First-principles data

We ran strained cells' levels (r2SCAN, without spin-orbit coupling) on Ag$_2$MgGeO$_4$ in I-4 and found that its electron deformation potential is 2.4 eV.